Compound & Space group & Theory & Sommerfeld constant γ [mJ/(mol K²)] \\
\hline
La$_2$Cu$_2$In & P4/mbm & PBEsol with the coupling to phonons & 13.53 \\
TiIn$_3$ & I4/mmm & PBEsol with the coupling to phonons & 5.31 \\
ScCu$_2$Al & Fm$\bar{3}$m & PBEsol with the coupling to phonons & 4.74 \\
SrPaN$_2$ & P6$_3$/mmc & PBEsol with the coupling to phonons & 7.92 \\
TlPbSe2 & P4/mmm & PBEsol with the coupling to phonons & 10.79 \\
ScRhGeH & P4/nmm & PBEsol with the coupling to phonons & 6.83 \\
La$_3$Th$_2$ & R$\bar{3}$m & PBEsol with the coupling to phonons & 46.48 \\
PdAuPb2 & P-3m1 & PBEsol with the coupling to phonons & 7.44 \\